First-principles data

Within PBEsol, CsN2Nb (Fd-3m) (remark: doubtful: two programs disagree under PBEsol) is found to have an extinction coefficient κ (λ = 589 nm) of 0.701.
OSSn (P213) was studied in PBEsol (remark: doubtful), where its extinction coefficient κ (λ = 589 nm) equals 0.672.
Within PBEsol, PdTa2 (I4/mcm) (remark: doubtful: two programs disagree under PBEsol) is found to have an extinction coefficient κ (λ = 589 nm) of 3.834.